Calculated properties

We ran r2SCAN on Ti$_2$Pd$_3$Pt (Cmmm, orthorhombic) and found that its ε″ (interband, 3 eV) is 25 and its ε″ (interband, 5 eV) is 7.8.
When Sr$_2$AuIn$_6$ (P$\bar{3}$m1, trigonal) is calculated with r2SCAN, the ε″ (interband, 3 eV) is 13 and the ε″ (interband, 5 eV) is 3.8.
When Sc$_2$MgPd$_4$Al (R$\bar{3}$m, rhombohedral) is calculated with r2SCAN, the ε″ (interband, 3 eV) is 7.7 and the ε″ (interband, 5 eV) is 8.5.
When Ba$_2$Rh$_5$Sn$_4$ (Fmmm, orthorhombic) is calculated with r2SCAN, the ε″ (interband, 0.5 eV) is 70, the ε″ (interband, 0.75 eV) is 47, the ε″ (interband, 1 eV) is 28, the ε″ (interband, 1.25 eV) is 19, the ε″ (interband, 1.5 eV) is 15 and the ε″ (interband, 2 eV) is 13.
When YScPtGa (Amm2, orthorhombic) is calculated with r2SCAN, the ε″ (interband, 3 eV) is 9.5 and the ε″ (interband, 5 eV) is 8.4.
We ran r2SCAN on SrMg2Al2 (I4/mmm) and found that its ε″ (interband, 0.5 eV) is 26, its ε″ (interband, 0.75 eV) is 17, its ε″ (interband, 1 eV) is 16, its ε″ (interband, 1.25 eV) is 17, its ε″ (interband, 1.5 eV) is 26 and its ε″ (interband, 2 eV) is 17.
When La2BiO2 (I4/mmm) is calculated with r2SCAN, the ε″ (interband, 3 eV) is 2.9 and the ε″ (interband, 5 eV) is 5.6.
When Ru3Ir5 (Cmmm) is calculated with r2SCAN, the ε″ (interband, 0.5 eV) is 58, the ε″ (interband, 0.75 eV) is 51, the ε″ (interband, 1 eV) is 52, the ε″ (interband, 1.25 eV) is 45, the ε″ (interband, 1.5 eV) is 43 and the ε″ (interband, 2 eV) is 41.
We ran r2SCAN on Ti5C3As2 (R-3m) and found that its ε″ (interband, 3 eV) is 15 and its ε″ (interband, 5 eV) is 11.
We ran r2SCAN on Ni$_3$Al$_2$ (Fdd2, orthorhombic) and found that its ε″ (interband, 3 eV) is 11 and its ε″ (interband, 5 eV) is 9.8.
We ran r2SCAN on Sc$_2$MgZr (R3m, rhombohedral) and found that its ε″ (interband, 3 eV) is 9.8 and its ε″ (interband, 5 eV) is 5.2.
We ran r2SCAN+rVV10 on WTe$_2$ (tungsten(IV) telluride) (C2/m, monoclinic) and found that its ε″ (interband, 3 eV) is 12 and its ε″ (interband, 5 eV) is 13.